Ti2HfPb3O9 [Cmm2] by PBE+U => unit-cell volume (30 atoms) 407.7 Å³
Na3PO3S [R3c] by r2SCAN => unit-cell volume (hexagonal axes, 48 atoms) 714.2 Å³
PtSe [P42/m] by PET-OMat-S (machine-learned potential) => unit-cell volume 325.1 Å³, number of atoms in the cell 16, volume per atom 20.32 Å³
monoclinic NbAlO4 by PBEsol => unit-cell volume (24 atoms) 282.0 Å³
ZrTi2C3 [P-3m1] by r2SCAN => unit-cell volume 66.75 Å³, number of formula units Z 1, volume per atom 11.13 Å³
TlAgCa [P-6m2] by r2SCAN => unit-cell volume (Z = 1) 75.21 Å³
IrSr6O [P-31m] by LDA => unit-cell volume 281.0 Å³, number of formula units Z 1
ZnPd7 [Fm-3m] by PBEsol => unit-cell volume 459.8 Å³, number of formula units Z 4
B1 BiY by r2SCAN+rVV10 => unit-cell volume 249.7 Å³, number of atoms in the cell 8, volume per atom 31.21 Å³
Al4CdP4S [Cm] by r2SCAN+D4 => unit-cell volume (20 atoms) 420.8 Å³
RhNb [P4/mmm] by vdW-DF-cx => unit-cell volume (Z = 1) 30.92 Å³, volume per atom 15.46 Å³
SnBa3Te4 [Pm-3m] by PET-OMAD-S (machine-learned potential) => unit-cell volume (8 atoms) 315.8 Å³
MnRhCoSi [F-43m] by PBEsol => unit-cell volume (16 atoms) 191.1 Å³
GaAlBa [P-6m2] by PET-OMAD-S (machine-learned potential) => unit-cell volume 86.60 Å³, number of atoms in the cell 3
SnAlCuSe4 [I-4] by r2SCAN => unit-cell volume 349.4 Å³, number of atoms in the cell 14
ZrK2O3 [Cmcm] by r2SCAN => unit-cell volume (Z = 4) 430.6 Å³, volume per atom 17.94 Å³
Mg2SrBa3P4 [Cm] by r2SCAN => unit-cell volume (20 atoms) 594.4 Å³
Cu3Ni2 [C2/m] by r2SCAN => unit-cell volume (Z = 2) 110.0 Å³
AlGa2Re [P42/mnm] by r2SCAN => unit-cell volume (16 atoms) 294.1 Å³
InB2As3 [P-6m2] by PBE+D3(BJ) => unit-cell volume 219.0 Å³, number of formula units Z 2, volume per atom 18.25 Å³
InYP2Se6 [P21] by r2SCAN => unit-cell volume (Z = 2) 529.8 Å³, volume per atom 26.49 Å³
TiPtS2Se2 [P-3m1] by HSE06+D3(BJ) => unit-cell volume (Z = 1) 116.2 Å³
Zn3Be3Si5GeAs12 [P1] by r2SCAN => unit-cell volume (Z = 1) 488.9 Å³
Cr3CsH10 [C2/m] by r2SCAN => unit-cell volume (Z = 2) 364.3 Å³
PdY4 [I-42d] by r2SCAN => unit-cell volume 609.6 Å³, number of formula units Z 4, volume per atom 30.48 Å³
Ba3STe2 [P-3m1] by r2SCAN => unit-cell volume 240.3 Å³, number of formula units Z 1
Mo3Co [Immm] by SevenNet-l3i5 (machine-learned potential) (remark: not the ground state) => unit-cell volume (8 atoms) 117.4 Å³
ZnCu2Au [F222] by r2SCAN => unit-cell volume 216.5 Å³, number of atoms in the cell 16
CdF2·2H2O [I-4m2] by r2SCAN+rVV10 => unit-cell volume (18 atoms) 163.6 Å³
ZrO2 [R-3m] by r2SCAN+D3(BJ) => unit-cell volume (hexagonal axes) 226.3 Å³, number of formula units Z 6
Na4SiO4 [P-1] by r2SCAN => unit-cell volume (18 atoms) 227.2 Å³
InBiSe2Te [R3m] by optB86b-vdW => unit-cell volume (hexagonal axes, Z = 3) 439.1 Å³